crystal & space group & theory & result \\
\hline
FeB-type zirconium monogermanide & - & MACE-MPA-0 (machine-learned potential) & volume of the conventional unit cell 151.3 Å³; number of formula units Z 4 \\
monoclinic Cu2ZnB2O6 & P2_1/c & r²SCAN+U & cell volume V 441.3 Å³; number of atoms in the cell 44 \\
KCoTe2 & R3m & PBEsol & conventional cell volume (hexagonal axes, Z = 3) 306.7 Å³ \\
trigonal PtPdTe$_{3}$Se & P3m1 & rVV10 & unit-cell volume 150.0 Å³; number of atoms in the cell 6 \\
hexagonal ZrAgAl & P6$_{3}$/mmc & r2SCAN & unit cell volume 111.8 Å³; number of formula units Z 2 \\
cubic Sc$_{10}$Nb$_{6}$C$_{15}$ & Im$\bar{3}$m & r2SCAN & unit-cell volume 763.8 Å³; number of atoms in the cell 62 \\
orthorhombic Cs$_{4}$Au$_{2}$PBi & Amm2 & r2SCAN & volume of the conventional unit cell 639.8 Å³; number of formula units Z 2 \\
orthorhombic Fe$_{2}$Au$_{3}$Ni$_{3}$ & Pmmm & EAM (force field) & unit cell volume 107.2 Å³; number of formula units Z 1; volume per atom 13.40 Å³ \\
ZrCu2Ni2Ga & Imm2 & HSE06 & volume of the conventional unit cell (12 atoms) 160.3 Å³ \\
rhombohedral BaPdZn$_{2}$ & R$\bar{3}$m & HISS+SOC & unit cell volume (hexagonal axes, 12 atoms) 296.9 Å³ \\
rutile titanium dioxide & P4$_{2}$/mnm & PBE & unit cell volume (Z = 2) 64.16 Å³ \\
tetragonal Ir$_{3}$Pt$_{5}$P$_{3}$ & I4$_{1}$md & PBEsol & cell volume V 645.9 Å³; number of atoms in the cell 44 \\
tetragonal V$_{2}$TaMn$_{3}$ & P4/mmm & MACE-MPA-0 (machine-learned potential) & conventional cell volume 77.04 Å³; number of atoms in the cell 6 \\
MgCu2-type ScFe$_{2}$ & - & PBE & unit cell volume (Z = 8) 336.5 Å³ \\
monoclinic Ti$_{2}$Zr$_{2}$Se$_{7}$Te & Pm & rev-vdW-DF2 & volume of the unit cell (12 atoms) 287.6 Å³ \\
MnSO4 & Cmcm & r²SCAN+rVV10 & cell volume V (24 atoms) 283.7 Å³ \\
FeNi & P3m1 & PBE & cell volume 68.01 Å³; number of atoms in the cell 6 \\
orthorhombic Fe$_{2}$Ga$_{5}$Ge & Pnnm & r2SCAN & volume of the unit cell (Z = 2) 249.8 Å³ \\
rhombohedral Mg$_{3}$CdSnSiO$_{8}$ & R3m & PBEsol & cell volume V (hexagonal axes, 42 atoms) 465.2 Å³ \\
cubic LuIn$_{3}$ & Pm$\bar{3}$m & PBE & volume of the unit cell 98.08 Å³; number of atoms in the cell 4; volume per atom 24.52 Å³ \\
monoclinic Zn$_{2}$SnSeS$_{3}$ & Cm & SCAN+rVV10 & conventional cell volume (14 atoms) 318.6 Å³ \\
rock-salt mercury telluride & Fm$\bar{3}$m & r²SCAN+D4 & unit cell volume (Z = 4) 222.5 Å³ \\
tetragonal Ti$_{2}$Au$_{2}$Cu$_{2}$InAl & P$\bar{4}$m2 & r2SCAN & unit-cell volume 126.4 Å³; number of formula units Z 1 \\
Zr2FeIn & P4/mmm & optB86b-vdW & unit cell volume (4 atoms) 75.61 Å³; volume per atom 18.90 Å³ \\